Calculated properties

compound; symmetry; theory; result
Hg2GeSe4; I-42m; r2SCAN+rVV10; "cell volume 389.5 Å³; number of formula units Z 2"
LaAuSe2; Pnnm; PET-OMat-S (machine-learned potential); "cell volume 233.0 Å³; number of atoms in the cell 8"
Nb2CS MAX phase; -; DFT-r2SCAN; cell volume (8 atoms) 110.5 Å³
AuCu3Sn4; C2/m; DFT-PBEsol; cell volume (16 atoms) 309.3 Å³
CsAuHgTe2; Cmme; optB88-vdW; "cell volume 765.8 Å³; number of formula units Z 4"
Cd2Ge2P3Sb; C2; DFT-PBEsol; "cell volume 385.2 Å³; number of formula units Z 2"
Cs2HgGePo4; I-42m; r2SCAN+rVV10; "cell volume 640.2 Å³; number of atoms in the cell 16"
Rh; Cm; DFT-PBEsol; "cell volume 1573 Å³; number of atoms in the cell 114; volume per atom 13.80 Å³"
Sn3GeO8; Cmmm; rigid-ion Morse (force field); "cell volume 270.8 Å³; number of formula units Z 2; volume per atom 11.28 Å³"
InAl2N2Sb; P3m1; DFT-PBEsol; "cell volume (6 atoms) 101.6 Å³; volume per atom 16.94 Å³"
Nb2Ni7Ga5; P-3m1; DFT-r2SCAN; "cell volume 178.6 Å³; number of atoms in the cell 14"
SrCo6As2; P4/mmm; PET-OMat-S (machine-learned potential); "cell volume 134.8 Å³; number of formula units Z 1; volume per atom 14.98 Å³"
LiCuGa2Se4; I-4; DFT-r2SCAN; "cell volume 358.9 Å³; number of formula units Z 2"
Cu2SnS3; Cc; DFT-PBEsol; "cell volume 471.5 Å³; number of formula units Z 4"
BaSnS2; P21/c; DFT (LDA); "cell volume (16 atoms) 433.4 Å³; volume per atom 27.09 Å³"
ZrPdGe2Si2; C2; DFT-PBEsol; cell volume (Z = 2) 193.4 Å³